lanthanum metaborate (LaB₃O₆) (#4)
functional: DFT-r2SCAN
density: 5.01 g/cm³
energy above competing phases: 12 meV/atom
lab value: LaB3O6 (monoclinic, C2/c): density = 4.18 g/cm³ (single crystal)

NaBaFe₄O₈ (#162)
functional: r2SCAN+U
volume: 13.9 Å³/atom

Ca₂BN₂F (#129)
functional: DFT-r2SCAN
density: 2.81 g/cm³
energy above competing phases: 117 meV/atom
cohesive energy: 5.45 eV/atom
lab value: Ca2BN2F (orthorhombic, Pnma): density = 2.745 g/cm³ (from X-ray cell)

scandium oxyfluoride (ScOF) (#119)
functional: DFT-HSE06
formation energy: -3.77 eV/atom

PbLu₃V₄O₁₆ (#82)
functional: DFT-r2SCAN
density: 6.32 g/cm³
energy above competing phases: 37 meV/atom
cohesive energy: 6.23 eV/atom

LiGeSi (#160), (112̄0) facet, 9.7 Å slab
functional: DFT-PBE
surface energy: 0.84 J/m2

Tc₂Pt₂B (#156)
functional: r2SCANh
formation energy: -0.19 eV/atom

Th₂InH₄ (#140)
functional: DFT-r2SCAN
density: 9.75 g/cm³
energy above competing phases: 2 meV/atom
cohesive energy: 3.93 eV/atom
states at Fermi level: 0.19 per eV per atom